According to PBEsol, SrLa2Ga3 [P4/mmm] has a volume of 26.4 Å³/atom.
According to r²SCAN+D3(BJ), Ta4Nb3VC8 [P2/m] has a density of states within about 0.4 eV of the Fermi level of 0.354 states/eV per atom.
According to PBEsol, AuSb [P2<sub>1</sub>/m] has a density of states within about 0.2 eV of the Fermi level of 0.418 states/eV per atom, a mean Fermi velocity of 10.53 10⁵ m/s, a shear modulus (Hill average) of 24.91 GPa, a Young's modulus (Hill average) of 69.21 GPa, a Poisson's ratio (Hill average) of 0.389 and a longitudinal speed of sound in a polycrystal of 3.365 km/s.
According to r2SCAN, Cr2RhN [R3m] has a mean Bader charge (Cr) of 1.11 e, a mean Bader charge (Rh) of -0.69 e and a mean Bader charge (N) of -1.54 e.